DFT results

compound & symmetry & case & theory & donor level below the CBM (HSE06) [eV] & HSE06 trap depth of the deepest defect level, relative to the nearest band edge [eV] \\
\hline
orthorhombic AlInO$_4$Zn & Cmcm, #63 & Fe substitutional on Zn (Fe$_\text{Zn}$) & the study of a defect in HSE06 (with r²SCAN's lattice and size correction) & 1.31 & 1.31 \\